| compound | space group | method | remark | result |
|---|---|---|---|---|
| Pd2Au2Cu | C2/m | r2SCAN meta-GGA | - | unit cell volume 306.7 Å³; number of formula units Z 4 |
| CdHgSTe | R3m | Stillinger-Weber (force field) | - | unit cell volume (hexagonal axes) 349.4 Å³; number of formula units Z 3 |
| Zn2Pb5S5Se2 | Cm | DFT (PBEsol) | - | conventional cell volume 720.5 Å³; number of atoms in the cell 28 |
| HfTaSiGe | Pmm2 | PET-OMAD-S (machine-learned potential) | doubtful: it relaxed to a cell whose proportions differ from the given one's by over 8% | unit cell volume (Z = 2) 135.9 Å³ |
| CaPtP | P63/mmc | DFT (PBEsol) | - | volume of the unit cell 117.4 Å³; number of atoms in the cell 6 |
| Pd2In3 | P-3m1 | PET-OMat-S (machine-learned potential) | - | unit cell volume 104.1 Å³; number of formula units Z 1 |
| YNiAl | P-62m | r2SCANh | - | volume of the unit cell 162.2 Å³; number of atoms in the cell 9 |
| VTaTiC3 | P3m1 | SevenNet-l3i5 (machine-learned potential) | - | unit-cell volume (6 atoms) 61.13 Å³ |